Compound	Space group	Theory	Result
Cs2CdGeTe4	Pca21	r²SCAN+rVV10	unit cell volume 2547 Å³; number of formula units Z 8; volume per atom 39.80 Å³
Hf3Cu6Ga5	#71	r2SCAN meta-GGA	volume of the unit cell 413.0 Å³; number of formula units Z 2
ZnIn2O4	P4122	r2SCAN meta-GGA	unit cell volume 353.4 Å³; number of formula units Z 4
FeNbSe3	P21/m	r²SCAN+rVV10	unit cell volume (10 atoms) 220.0 Å³; volume per atom 22.00 Å³
Y6Zn3AlGa2	#71	HSE06 hybrid DFT	conventional cell volume (Z = 2) 551.1 Å³
Rh5Ge	#12	PET-MAD-S 1.6 (machine-learned potential)	cell volume V 165.6 Å³; number of atoms in the cell 12
CaHfNbIr2	#119	DFT (PBEsol)	cell volume 208.4 Å³; number of atoms in the cell 10
Ca3ZnO4	Pm-3m	DFT (PBE)	volume of the unit cell (8 atoms) 106.0 Å³; volume per atom 13.25 Å³
Co2NiPt2	#160	DFT (PBEsol)	volume of the conventional unit cell (hexagonal axes, Z = 3) 188.8 Å³
TiP	P63/mmc	r2SCAN meta-GGA	conventional cell volume 123.8 Å³; number of formula units Z 4
Tl4WMoO8	P1	r²SCAN+rVV10	unit cell volume 261.8 Å³; number of atoms in the cell 14
LaSF	#166	DFT (PBEsol)	unit cell volume (hexagonal axes, 18 atoms) 405.5 Å³
CaMg2Sb2	#12	DFT (PBEsol)	cell volume V (10 atoms) 278.6 Å³; volume per atom 27.86 Å³
NaSrYH6	#143	r2SCAN meta-GGA	unit-cell volume (Z = 1) 112.6 Å³
SnSi3O8	#65	DFT (PBE)	cell volume 219.8 Å³; number of formula units Z 2
Ag4Sn	#166	r2SCAN meta-GGA	cell volume V (hexagonal axes, Z = 3) 286.0 Å³
Ta2CB	#187	DFT (PBEsol)	unit-cell volume (Z = 1) 53.87 Å³
clinocervantite (SbO2)	-	DFT (PBEsol)	unit cell volume 306.2 Å³; number of atoms in the cell 24
Co2Fe3Se13	#15	r2SCAN meta-GGA	cell volume V 1309 Å³; number of formula units Z 4
CsLi2Bi	Pmmn	HSE06 hybrid DFT	unit-cell volume 268.4 Å³; number of formula units Z 2
InNbP2Br2	Pm	PBE+D3(BJ)	volume of the unit cell 148.4 Å³; number of formula units Z 1
rock salt CaS	-	r2SCAN meta-GGA	unit-cell volume 184.8 Å³; number of formula units Z 4
BaSnS2	#6	DFT (PBEsol)	unit cell volume (Z = 1) 108.4 Å³
K2Pb2S3	#12	DFT-LDA	volume of the unit cell (14 atoms) 405.7 Å³
KLi2BAs2	I4/mmm	r2SCAN meta-GGA	unit cell volume 269.0 Å³; number of atoms in the cell 12
SnBrCl	Pnma	r2SCAN meta-GGA	conventional cell volume (12 atoms) 363.8 Å³; volume per atom 30.32 Å³
3R-MoS2	#160	DFT-LDA	volume of the conventional unit cell (hexagonal axes, Z = 3) 152.3 Å³
NiBe3	Fm-3m	r2SCAN meta-GGA	volume of the unit cell (Z = 4) 133.6 Å³
WTi2S2Se4	#156	rev-vdW-DF2	conventional cell volume (Z = 1) 189.4 Å³
TiVN2	Fd-3m	DFT (PBEsol)	volume of the unit cell (Z = 16) 566.4 Å³
Zr2AlC MAX phase	-	r2SCAN meta-GGA	conventional cell volume 139.2 Å³; number of formula units Z 2
fluorite MgF2	-	RPBE	unit cell volume (Z = 4) 129.0 Å³